With r²SCAN, we obtain for Sr2LaPt (space group P4/nmm) a B_0 of 25 GPa.
Calculations on B3 F1 O9 Sr5 (space group Pnma, #62) with r²SCAN yield a bulk modulus divided by modulus of rigidity of 2.10, a longitudinal sound velocity of 5.30 km/s, a shear-wave speed c_s of 2.86 km/s, a mean sound speed of 3.19 km/s, a T_D of 395 K and a glass limit of κ_lat of 1.1 W/m-K.